Crystal & Space group & System & Method & Remark & Result \\
\hline
A-type lanthanum sesquioxide & - & Ti_La, in the growth limit that most favours this defect & r2SCAN with HSE06 band edges & - & ΔEf(q = -1) with the Fermi energy at the VBM 6.38 eV; ΔEf(q = -2) with the Fermi energy at the VBM 11.19 eV; ΔEf(q = -3) with the Fermi energy at the VBM 16.33 eV \\
VZn3 & P4/mmm, tetragonal & - & r²SCAN & metallic, and in good metals electrons carry most of the heat & ratio of bulk modulus to shear modulus 1.49; longitudinal sound velocity vL 5.18 km/s; transverse speed of sound 3.08 km/s; Debye velocity 3.41 km/s; Debye temp. 422 K; κph,min 1.1 W/(m K) \\
cubic Cs2PbCl6 (110) deposited on monoclinic Cu2SnS3 (010) & - & - & r2SCAN+rVV10 & - & separation work 0.747 J/m^2; shortest nearest-neighbour distance across the interface 2.26 Å; interfacial dipole shift 1.13 eV \\
glassy Zn33.4W6.4In3O57.2 & - & - & r²SCAN & a learned potential made the glass & static relative permittivity 15.415 \\
C14H9NOS & P2_1, monoclinic & - & HSE06 & - & theoretical Eg 3.44 eV \\
CaIr2B2 & Fddd, orthorhombic & neutral V_Ca & r2SCAN+rVV10 & - & vacancy-induced change in total magnetic moment 0.00 Bohr magnetons \\
TlPtF6 & R-3, rhombohedral & - & r²SCAN & - & pressure coefficient of the band gap dE_g/dP -189 meV/GPa; theoretical band-gap deformation potential dE_g/d ln V 3.32 eV; theoretical dE_g^dir/d ln V 1.44 eV; bulk modulus B 17.6 GPa \\
CsBF4 (cesium fluoborate) & Pnma, orthorhombic & F_i & r2SCAN with HSE06 band edges & - & unpaired electron count at charge +1 0.00; unpaired electron count at charge 0 1; unpaired electron count at charge -1 0.00 \\
NaMoF6 & C2/m, monoclinic & - & r2SCAN+U and HSE06 & has imaginary modes & highest longitudinal-optic (LO) polar mode frequency 729 cm^-1 \\
Ba3SnP4 & Pnma, orthorhombic & - & r2SCAN+rVV10 & - & ratio of bulk modulus to shear modulus 1.63; longitudinal sound velocity vL 3.91 km/s; transverse speed of sound 2.27 km/s; Debye velocity 2.52 km/s; Debye temp. 243 K; κph,min 0.49 W/(m K) \\
Zn2Co3O8 & P6_3mc, hexagonal & - & r2SCAN+U & - & zz component of the Co electric-field-gradient tensor in its principal axis system -12.5 ×10²¹ V/m²; asymmetry parameter of the electric field gradient at Co 0.03; Co quadrupolar coupling magnitude 127 MHz; position of the highest-frequency peak in the cobalt NQR spectrum 27.3 MHz \\
Cu2HgSnTe3Se & Cm, monoclinic & hole-type charge carriers & HSE06 with spin–orbit coupling & - & max. power factor/τ (T = 300 K) 5.6 ×10¹⁰ W/(m K² s); max. power factor/τ (T = 600 K) 19 ×10¹⁰ W/(m K² s); max. power factor/τ (T = 900 K) 36 ×10¹⁰ W/(m K² s) \\
Na4Tb3PuS8 & R-3m, rhombohedral & - & r²SCAN & - & ΔE_hull 1 meV atom⁻¹; calculated density 4.81 g/cm³; non-4f contribution to the total magnetic moment 0.00 μB per formula unit \\
KCa6O6(O2) & P-1, triclinic & - & r²SCAN & - & elongation of the equilibrium morphology 1.01; Wulff shape flatness 4.14; dominant facet family's share of the equilibrium crystal shape (ECS) area 67 %; ⟨γ⟩_Wulff 0.31 J/m^2; nanoparticle formation energy (size 5 nm) -2.670 eV per atom; equilibrium crystal shape (ECS) sphericity Ψ 0.63 \\
Y2PdO4 & Pbca, orthorhombic & absolute temperature 600 K & r²SCAN & - & third-order force as a percentage of the second-order force for classical thermal displacements 22; four-phonon percentage of the total scattering rate of heat-carrying phonons 15; percentage contribution of tunneling to thermal conductivity 16 \\
PdSbO4 & I4_1md, tetragonal & - & r²SCAN & - & maximum ρλ over the transport axes 64.7 ×10⁻¹⁶ Ω m²; transport spin polarisation 100 % \\